Simulation summary

At the r2SCAN level, Pt2Ge in P4/nmm shows a colour CIELAB (L*) of 78, a colour CIELAB (a*) of 0.00, a colour CIELAB (b*) of 5 and a colour CIELAB (C*) of 5. According to r2SCAN, La2Zn4SnGe3 in P-4m2 has a colour CIELAB (L*) of 82, a colour CIELAB (a*) of 0.00, a colour CIELAB (b*) of 1 and a colour CIELAB (C*) of 1. According to r2SCAN, AuPt2Ca6 in Immm has a colour CIELAB (L*) of 89, a colour CIELAB (a*) of -9, a colour CIELAB (b*) of 6 and a colour CIELAB (C*) of 11. According to r2SCAN, NiMg2P in Amm2 has a colour CIELAB (L*) of 74, a colour CIELAB (a*) of 2, a colour CIELAB (b*) of 6 and a colour CIELAB (C*) of 7. According to r2SCAN, Sr3Pt2Zn9 in Immm has a colour CIELAB (L*) of 85, a colour CIELAB (a*) of -2, a colour CIELAB (b*) of 11 and a colour CIELAB (C*) of 11. At the r2SCAN level, YScP2 in P4/mmm shows a colour CIELAB (L*) of 69, a colour CIELAB (a*) of 1, a colour CIELAB (b*) of 1 and a colour CIELAB (C*) of 2. According to r2SCAN, Pt9Mg2Y in P4/mmm has a colour CIELAB (L*) of 81, a colour CIELAB (a*) of -3, a colour CIELAB (b*) of -6 and a colour CIELAB (C*) of 7. According to r2SCAN, AuSr4N in I41/a has a colour CIELAB (L*) of 65, a colour CIELAB (a*) of 5, a colour CIELAB (b*) of 3 and a colour CIELAB (C*) of 6. According to r2SCAN, GaInZn in C2/m has a colour CIELAB (L*) of 94, a colour CIELAB (a*) of 0.00, a colour CIELAB (b*) of 0.00 and a colour CIELAB (C*) of 1. According to r2SCAN, GaCu3Pd12 in P4/mmm has a colour CIELAB (L*) of 85, a colour CIELAB (a*) of 0.00, a colour CIELAB (b*) of 4 and a colour CIELAB (C*) of 4. At the r2SCAN level, GaRh2Y6 in Immm shows a colour CIELAB (L*) of 79, a colour CIELAB (a*) of -3, a colour CIELAB (b*) of 3 and a colour CIELAB (C*) of 5. According to r2SCAN, AgPd5As in P4/mmm has a colour CIELAB (L*) of 79, a colour CIELAB (a*) of -1, a colour CIELAB (b*) of 2 and a colour CIELAB (C*) of 2. According to r2SCAN, PdSrGeSi2 in I4mm has a colour CIELAB (L*) of 74, a colour CIELAB (a*) of 1, a colour CIELAB (b*) of -4 and a colour CIELAB (C*) of 4. At the r2SCAN level, GaPt3BaSi in Cmcm shows a colour CIELAB (L*) of 70, a colour CIELAB (a*) of 6, a colour CIELAB (b*) of 2 and a colour CIELAB (C*) of 6. At the r2SCAN level, ZnNi3Ti2 in P4/mmm shows a colour CIELAB (L*) of 73, a colour CIELAB (a*) of -1, a colour CIELAB (b*) of -4 and a colour CIELAB (C*) of 4. At the r2SCAN level, NiLaAs in P-6m2 shows a colour CIELAB (L*) of 72, a colour CIELAB (a*) of 1, a colour CIELAB (b*) of 5 and a colour CIELAB (C*) of 5.